Computed values

Calculations on β-sodium azide with MACE-MPA-0+D3(BJ) (machine-learned potential) yield a lowest optical phonon at the zone centre (negative if imaginary) of 147.0 cm⁻¹.
With PET-OMAD-S (machine-learned potential), we obtain for Heusler YCu2In [Fm-3m] a bulk modulus of 90 GPa.
With DFT (PBE), we obtain for Ba3Sr2Ge3 [Ima2] a density of 4.60 g/cm³, an energy above competing phases of 38 meV/atom, a cohesive energy of 3.03 eV/atom and a states at Fermi level of 0.45 per eV per atom.
With r2SCAN meta-GGA, we obtain for TaNbMo [I4mm] a density of states within about 0.2 eV of the Fermi level of 0.891 states/eV per atom, a mean Fermi velocity of 5.104 10⁵ m/s, a Drude plasma energy (mean over directions) of 6.922 eV, a Drude plasma energy (in the basal plane) of 7.493 eV, a Drude plasma energy (along c) of 5.610 eV and a resistivity times mean free path, ρλ (mean over directions) of 6.835 10⁻¹⁶ Ω m².
With r2SCAN, of the electrons alone, at long wavelengths, we obtain for rubidium hexafluorostannate(IV) (Rb2SnF6) [P-3m1] a refractive index of 1.449 and a birefringence of 0.015.
With r2SCAN meta-GGA, we obtain for Th2PaGe2 [P4/mbm] a volume of 25.4 Å³/atom.
Calculations on LiZn2BO4 [Pmn21] with r2SCAN meta-GGA yield a mean energy of the longitudinal polar phonons of 82 meV.
Calculations on LuAl3C3 [P63/mmc] with HSE06 hybrid DFT yield a computed least direct gap of 2.01 eV.
Measurements on Si2ON2 (orthorhombic, Cmc21) find a density of 2.81 g/cm³ (theoretical density). Calculations on disilicon dinitride oxide (Si2ON2) [P42/m] with r2SCAN meta-GGA yield a density of 2.46 g/cm³, an energy above competing phases of 78 meV/atom and a cohesive energy of 6.10 eV/atom.
With PET-OMAD-S+D3(BJ) (machine-learned potential), we obtain for In2BN3 [Cmc21] a lowest optical phonon at the zone centre (negative if imaginary) of 107.3 cm⁻¹.
Measurements on K2NaInP2 (phase not stated) find a density of 2.813 g/cm³ (orthorhombic, X-ray density). Calculations on K2NaInP2 [Ibam] with HSE06 hybrid DFT yield a computed least direct gap of 1.81 eV, a density of 2.80 g/cm³ and an energy above competing phases of -59 meV/atom.
With r2SCAN meta-GGA, we obtain for Ru2GeSi [P4/mmm] a formation energy of -0.42 eV/atom.
Calculations on SnSe, doped with 10^19.08 cm⁻³ Na, grown at 570 °C with anion share 1 with HSE (33% exact exchange) defect energies in mass action yield a log10 of the holes per cm³ of 19.43 and a supersaturation of -0.199 eV.
With r2SCAN+rVV10, we obtain for RbK5O2Cl2 [Amm2] a magnetic moment of 0.00 μB/atom.
Calculations on La2MgNi2 [P4/mbm] with DFT (PBEsol) yield a phonon-limited resistivity at 300 K along the best direction of 42.22 μΩ cm, a ratio of the highest to the lowest resistivity by direction of 1.29, a phonon-limited resistivity at 77 K by Ziman's formula of 10.17 μΩ cm, a rise of the phonon-limited resistivity with temperature at 300 K of 0.35 % per K, a Drude lifetime of the electrons at 300 K of 8.8 fs and a plasma energy in PBEsol of 3.34 eV.
With VASP (PBEsol with hybrid band edges), we obtain for AlSb with 32% GaSb, doped with 10^20 cm⁻³ Cd, grown at 400 °C with anion share 0.65 (remark: in holes, at the solubility limit) a log10 of the doping limit per cm³ of 18.34.
Calculations on SrZnSi [P63/mmc] with r2SCAN+rVV10 yield a volume of 23.5 Å³/atom.
Calculations on GaAs, doped with 10^17 cm⁻³ Be, grown at 1000 °C with anion share 0.3 with VASP (PBEsol with hybrid band edges) (remark: in holes, at the solubility limit) yield a log10 of the doping limit per cm³ of 20.03.
In the lab, unstrained BN (phase not stated) shows a band gap of 6.4 eV (300 K, indirect). With HSE06@PBE, we obtain for wurtzite boron nitride (ε_biax = -3.6% in the (10-10) plane, all other strains zero) a computed band gap of 6.38 eV.
Calculations on sodium indate (NaInO2) [P63/mmc] with r2SCAN meta-GGA yield a volume of 15.3 Å³/atom.
Calculations on Al3N2P [P3m1] with PET-OMAD-S (machine-learned potential) yield a shear modulus (Hill average) of 69.54 GPa, a Young's modulus (Hill average) of 178.1 GPa, an elastic constant C11 of 222.7 GPa, an elastic constant C12 of 86.59 GPa, an elastic constant C13 of 73.23 GPa and an elastic constant C33 of 317.4 GPa.
With DFT (PBEsol), we obtain for NaZr2Se3 [P-6m2] a magnetic moment of 0.00 μB/atom.
With DFT (PBEsol), we obtain for P substituting for S in a sheet of ZrSSe (1 in 12) (remark: doubtful) a work function of 6.02 eV.
With r2SCAN+U, we obtain for MnFeF6 [C2/c] a density of 3.72 g/cm³ and an energy above competing phases of 15 meV/atom.
Calculations on Sc5Rh2Cd5 [F-43m] (spin-unpolarized) with r2SCAN meta-GGA yield a computed band gap of 0.00 eV.
With PBEsol, on the structure from r2SCAN, we obtain for Pb2BiF7 [Cm] an electronic permittivity in PBEsol of 3.5.
With DFT (PBEsol), we obtain for CdAlInSe4 [I-4] a density of 5.104 g/cm³, a mean distance to the nearest neighbour of 2.471 Å, a lattice constant a of 5.718 Å, a lattice constant c of 11.34 Å, a mean distance from Al to its 4 nearest neighbours of 2.409 Å and a mean distance from In to its 4 nearest neighbours of 2.608 Å.
Calculations on NaLiBe2N2 [I4/mcm] with r2SCAN+rVV10 yield a density of 2.18 g/cm³, an energy above competing phases of 149 meV/atom and a cohesive energy of 4.10 eV/atom.
With Stillinger-Weber (force field), we obtain for ZnCd4HgS6 [Pm] a bulk modulus of 64 GPa.
With EAM (force field), we obtain for Co4PdPtNi8 [P2/m] a transverse speed of sound in a polycrystal of 2.562 km/s and an elastic Debye temperature of 377.8 K.
Calculations on rhombohedral elemental antimony (ε_biax = +2% in the (0001) plane) with SevenNet-0 (machine-learned potential) yield an energy relative to the unstrained cell of 4.420 meV/atom and a mean in-plane stress, positive in tension of 1.054 GPa.
With r2SCAN meta-GGA, we obtain for GdRhSnH2 [P63/mmc] a density of 8.69 g/cm³, a cohesive energy of 4.12 eV/atom and a states at Fermi level of 0.40 per eV per atom.